DFT results

DFT-r2SCAN run on Ru5ZrSc4 (No. 123) finished: unit-cell volume (10 atoms) = 165.0 Å³
DFT-r2SCAN run on GaZn2LiO4 (No. 121) finished: cell volume V = 180.3 Å³, number of formula units Z = 2, volume per atom = 11.27 Å³
r²SCAN+U run on WO2 (Pnma) finished: conventional cell volume = 158.0 Å³, number of atoms in the cell = 12, volume per atom = 13.17 Å³
DFT-PBEsol run on lutetium(III) selenide (Lu2Se3) (No. 15) finished: cell volume V = 519.4 Å³, number of atoms in the cell = 20
DFT-PBEsol run on Sr2Sb2O7 (Cmcm) finished: conventional cell volume = 619.7 Å³, number of formula units Z = 4
DFT-r2SCAN run on WNb6Ta (No. 123) finished: conventional cell volume (8 atoms) = 141.8 Å³
DFT-PBEsol run on CoLuC (No. 131) finished: unit-cell volume (6 atoms) = 82.22 Å³
r²SCAN+rVV10 run on Pd4Ag4Ge (No. 139) finished: unit-cell volume = 282.1 Å³, number of formula units Z = 2
DFT-r2SCAN run on ordered Zr2Al0.25In0.75 (No. 44) finished: unit cell volume (24 atoms) = 526.3 Å³
DFT-PBEsol run on CaBaS2O8 (No. 148) finished: volume of the conventional unit cell (hexagonal axes, 36 atoms) = 494.0 Å³, volume per atom = 13.72 Å³
DFT-PBEsol run on gold(III) selenide (Au2Se3) (No. 43) finished: volume of the conventional unit cell (40 atoms) = 905.8 Å³
DFT-r2SCAN run on Cu4Hf3Si2 (No. 189) finished: volume of the unit cell = 134.5 Å³, number of formula units Z = 1
r²SCAN+rVV10 run on GaCuI3Cl (No. 1) finished: cell volume V (6 atoms) = 198.4 Å³
DFT-PBEsol run on Y2TeSe (No. 99) finished: unit cell volume = 102.3 Å³, number of formula units Z = 1
DFT-PBEsol run on BiBa5PO2 (No. 8) finished: unit-cell volume (18 atoms) = 570.0 Å³, volume per atom = 31.67 Å³
DFT-r2SCAN run on Sn2Ga5 (No. 12) finished: unit cell volume = 294.0 Å³, number of formula units Z = 2